First-principles data

[r2SCAN meta-GGA] YAg2Ga2 (P4/nmm): electron occupation of the 4p subshell per gallium atom = 2.5, mean energy of the filled gallium 4p states measured from the Fermi level = -2.78 eV
[DFT (PBEsol)] Sr₂AuP (No. 160): elastic stiffness c33 = 52.57 GPa, elastic stiffness c44 = 17.87 GPa, ν_VRH = 0.290, polycrystalline longitudinal sound velocity = 3.214 km s⁻¹, vt (polycrystal) = 1.747 km s⁻¹, Debye temperature (elastic) = 185.9 K
[r2SCAN+rVV10] Fm3̄m copper (100) deposited on I4/mmm barium peroxide (001) (remark: this method failed a lab check: work of separation): interfacial work of separation = 1.73 J/m^2
[r2SCAN+rVV10] amorphous Zr67Ta33 oxide (remark: a learned potential made the glass): ρ = 6.44 g/cm3
[r2SCAN+rVV10] Y₃AsTe₂ (No. 71): Vzz at the As nucleus = 5.91 ×10²¹ V/m², asymmetry parameter of the electric field gradient at As = 0.13, magnitude of the As quadrupole coupling constant = 44.4 MHz, highest As NQR frequency = 22.3 MHz, Vzz at the Te nucleus = -4.69 ×10²¹ V/m², asymmetry parameter of the electric field gradient at Te = 0.95
[HSE06 hybrid DFT] LaN₂ (No. 225): average volume per atom = 16.3 A^3/atom
[r2SCAN+rVV10 with HSE06 band edges] Tl2TeO3 (P21/c), Pb on Tl's site, site 4e at 0.0 0.23 0.39: charge-state transition level (1+/1−) referenced to the VBM = 2.67 eV, charge-state transition level (1+/1−) under the CBM = 0.43 eV
[r2SCAN meta-GGA] LaNiAs (P63/mmc): mean net atomic charge of La from Bader analysis = 1.55 e, mean net atomic charge of Ni from Bader analysis = -0.38 e, mean net atomic charge of As from Bader analysis = -1.17 e
[HSE06 hybrid DFT] CaAsF5 (P21/c): calculated min. direct gap = 6.68 eV, calculated fundamental gap including spin–orbit effects = 6.67 eV
[r2SCAN+rVV10] Fm-3m VN(100) on P4/mmm FePd(001): minimum atom–atom distance between film and substrate = 1.89 Å, contact potential across the interface = -0.905 eV
[r2SCAN+rVV10 with HSE06 band edges] P6/mmm iron monostannide (101̄0) on an I4̄2d magnesium germanium phosphide (101) substrate (remark: this method failed a lab check: a barrier's change between two metals on one substrate): Schottky barrier to the conduction band = 1.11 eV, Schottky barrier to the valence band = 0.971 eV
[a dielectric-dependent hybrid+SOC] β-(Al₀.₃₇₅Ga₀.₆₂₅)₂O₃/β-Al₁.₅In₀.₂₅Ga₀.₂₅O₃ interface (substrate: β-Al₁.₅In₀.₂₅Ga₀.₂₅O₃(001)): conduction band offset ΔEc (positive if lower in β-(Al0.375Ga0.625)2O3) = 0.221 eV, calculated energy gap of β-(Al0.375Ga0.625)2O3 = 5.934 eV, calculated energy gap of β-Al₁.₅In₀.₂₅Ga₀.₂₅O₃ = 6.341 eV
[r2SCAN+U] SrMn2(PO4)2 (P-1): electron density-of-states effective mass = 0.38 m_0, conduction-band effective DOS at 300 K = 5.9e+18 cm⁻³, separation between the lowest conduction band and the next one of the same spin = 0.83 eV, energy of the opposite-spin conduction band minimum above the CBM = 0.05 eV, hole mass = 44 m_0, DOS effective mass m*_DOS (holes) = 9.1 m_0
[r2SCAN meta-GGA] HfSbH (P-6m2): magnitude of the Sb quadrupole coupling constant = 27.6 MHz, highest Sb NQR frequency = 8.27 MHz, Vzz at the H nucleus = -0.48 ×10²¹ V/m², asymmetry parameter of the electric field gradient at H = 0.00, magnitude of the H quadrupole coupling constant = 0.033 MHz, highest H NQR frequency = 0.025 MHz
[r2SCAN+rVV10] InGa3As4 (P-43m): bulk modulus = 70 GPa
[r2SCAN+rVV10] Cs3Ag2SrBr9 (P-3m1): DOS at EF = 0.30 per eV per atom